* Y2ZnAs [Amm2]: DFT (r2SCAN) stiffness coefficient c44 48.8 GPa, stiffness coefficient c55 45.8 GPa, stiffness coefficient c66 83.7 GPa
* olivine-type NaTmGeO4: DFT (r2SCAN) stiffness coefficient c44 48.3 GPa, stiffness coefficient c55 57.1 GPa, stiffness coefficient c66 55.8 GPa
* YInTeO6 [No. 149]: DFT (r2SCAN) stiffness coefficient c11 278 GPa, stiffness coefficient c12 137 GPa, stiffness coefficient c13 99.2 GPa, stiffness coefficient c33 172 GPa, stiffness coefficient c44 78.4 GPa, stiffness coefficient c15 -14.1 GPa
* plutonium technetium boride PuTcB2 [No. 62]: DFT (r2SCAN) stiffness coefficient c11 278 GPa, stiffness coefficient c12 116 GPa, stiffness coefficient c13 115 GPa, stiffness coefficient c22 364 GPa, stiffness coefficient c23 145 GPa, stiffness coefficient c33 322 GPa